First-principles data

According to HSE06 + SOC, AlCuTeS (I212121) has a Seebeck coefficient S_a of the undoped material at 900 K of -294 μV K⁻¹, a thermopower S (undoped, b direction, 900 K) of -334 μV K⁻¹ and an undoped thermopower at 900 K with ∇T along c of -800 μV K⁻¹.

At the PBEsol level, AgPbSeF (P4/nmm) (+2% biaxial strain in the (001) plane) (remark: doubtful: two programs disagree under PBEsol) shows a m_e* of 0.32 m0.

According to r2SCAN+rVV10 and r2SCAN, Bi2TeS2 (R3m) has a C11 of 88.8 GPa, a C12 of 24.7 GPa, a C13 of 19.4 GPa, a C33 of 35.9 GPa, a C44 of 16.7 GPa and a C14 of -8.5 GPa.

At the r2SCAN level, CaSrI2Br2 (P-1) shows an atomic volume of 36.5 Å3/atom.

According to r2SCAN, Ni14GaP (P4/mmm) has a magnetization of 0.55 T and a P(E_F) of -73 %.

As measured, CaMgSi2O6 (C2/c) has a bulk modulus of 108 GPa (diopside). At the r2SCAN level, calcium magnesium metasilicate (C2/c) shows a K_0 of 88 GPa.

According to HSE06, AuPtLa2 (P4/mmm) has a K_0 of 78 GPa.

At the r2SCAN level, a gallium substitutional on zinc in lithium niobate-type zinc metagermanate (1 in 8) shows a cell length a of 5.039 Å, a c lattice constant of 13.26 Å, a doped-site bond distance d_avg, averaged over the 3 nearest neighbours of 1.947 Å and a volumetric strain based on volume per atom of 1.957 %.